Calculated properties

According to DFT (r2SCAN), NaAsS₂ (space group C2/c, no. 15) has a cell volume of 361.8 Å³, a number of formula units Z of 4 and a volume per atom of 22.61 Å³.
According to r2SCAN+SOC, Ge₂Sn₄SiC (space group Amm2, no. 38) has a volume of the conventional unit cell (16 atoms) of 401.2 Å³.
According to DFT-PBEsol, Sc₅P₄Se (space group Immm, no. 71) has a unit-cell volume of 368.7 Å³ and a number of formula units Z of 2.
According to r2SCAN+rVV10, Re₃WON₇H₄ (space group P3m1, no. 156) has a cell volume V of 144.6 Å³, a number of formula units Z of 1 and a volume per atom of 9.040 Å³.
At the DFT (r2SCAN) level, CuBaGe (space group P6₃/mmc, no. 194) shows a unit cell volume of 156.1 Å³ and a number of formula units Z of 2.
At the DFT (r2SCAN) level, BiAlPt₂ZrHf (space group I-4, no. 82) shows a unit cell volume of 510.0 Å³, a number of formula units Z of 4 and a volume per atom of 21.25 Å³.
According to Hartree-Fock, AlCuI₄ (space group I-4, no. 82) has a volume of the unit cell of 612.3 Å³, a number of formula units Z of 2 and a volume per atom of 51.02 Å³.
According to r2SCAN+rVV10, NbMg₆Sb₂N₉ (space group C2/m, no. 12) has a conventional cell volume of 760.3 Å³ and a number of atoms in the cell of 72.
At the DFT (LDA) level, Nb₄CN₃ (space group Cmmm, no. 65) shows a unit cell volume (Z = 2) of 169.6 Å³.
At the DFT (r2SCAN) level, BiPtLi (space group F-43m, no. 216) shows a cell volume of 253.8 Å³ and a number of atoms in the cell of 12.
According to DFT (r2SCAN), In₄MgAs₄Se (space group R3m, no. 160) has a conventional cell volume (hexagonal axes) of 845.9 Å³ and a number of atoms in the cell of 30.
According to DFT (r2SCAN), GaZn₃Mn₂ (space group C2/m, no. 12) has a cell volume (Z = 4) of 345.8 Å³.
At the DFT (r2SCAN) level, MoNiCuO₅ (space group C2/c, no. 15) shows a conventional cell volume of 386.9 Å³ and a number of formula units Z of 4.
At the hybrid DFT (HSE06) level, Ir2Pd2CoNi3Si4 (space group Fmm2) shows a conventional cell volume (48 atoms) of 585.4 Å³.
According to DFT (r2SCAN), TiNbCoSi2 (space group C2/m) has a unit cell volume of 276.8 Å³, a number of atoms in the cell of 20 and a volume per atom of 13.84 Å³.
At the DFT-PBEsol level, Li₂NaH₃I₂ClBr₃ (space group P1, no. 1) shows a cell volume V (Z = 1) of 318.4 Å³.
At the DFT-PBEsol level, Cs₂Te₃ (space group Immm, no. 71) shows a unit cell volume of 418.2 Å³ and a number of atoms in the cell of 10.
According to SevenNet-l3i5 (machine-learned potential), InV₂C (space group P6₃/mmc, no. 194) has a volume of the unit cell (Z = 2) of 107.8 Å³ and a volume per atom of 13.47 Å³.
According to r2SCAN+rVV10, rhombohedral aluminum carbide (space group R-3m, no. 166) has a cell volume V (hexagonal axes) of 240.0 Å³, a number of atoms in the cell of 21 and a volume per atom of 11.43 Å³.
According to DFT (LDA), Ga₃AlNBi₃ (space group Pmm2, no. 25) has a unit-cell volume of 192.9 Å³ and a number of formula units Z of 1.
At the DFT (r2SCAN) level, Zn₃Cd₃S₂Te₄ (space group Pm, no. 6) shows a unit cell volume of 341.2 Å³ and a number of formula units Z of 1.
At the DFT (r2SCAN) level, SrThF6 (space group C2/m) shows a volume of the conventional unit cell (Z = 4) of 433.6 Å³.
According to DFT (LDA), Bi4Sb4SeSTe10 (space group P1) has a cell volume V of 611.3 Å³ and a number of atoms in the cell of 20.
At the MACE-MPA-0+D3(BJ) (machine-learned potential) level, low cristobalite (silica) shows a volume of the unit cell (12 atoms) of 168.1 Å³.
At the r2SCAN+rVV10 level, Sn₂SbAs₃ (space group I4/mmm, no. 139) shows a unit cell volume of 284.2 Å³ and a number of formula units Z of 2.
At the DFT (r2SCAN) level, Co₉Ge₄B₂ (space group I-42m, no. 121) shows a unit cell volume of 320.7 Å³ and a number of atoms in the cell of 30.
According to MACE-MPA-0 (machine-learned potential), Ni₇PdSi₈ (space group Pm, no. 6) has a cell volume (Z = 1) of 198.7 Å³.
According to MACE-MPA-0 (machine-learned potential), Zr2VFe3 (space group P63/mmc) has a cell volume V of 179.9 Å³ and a number of formula units Z of 2.
According to r2SCAN+U+rVV10, ZrNiF₇ (space group P2₁/c, no. 14) has a cell volume (36 atoms) of 428.0 Å³.
According to hybrid DFT (HSE06), zinc metatitanate (ZnTiO₃) (space group I4/mcm, no. 140) has a unit-cell volume (Z = 4) of 207.2 Å³ and a volume per atom of 10.36 Å³.
At the r2SCAN-L level, PtPd2 (space group Cmcm) shows a unit cell volume of 184.5 Å³, a number of formula units Z of 4 and a volume per atom of 15.37 Å³.
At the r2SCAN+rVV10 level, In₂CaSb₂ (space group P6₃/mmc, no. 194) shows a volume of the conventional unit cell of 317.1 Å³, a number of formula units Z of 2 and a volume per atom of 31.71 Å³.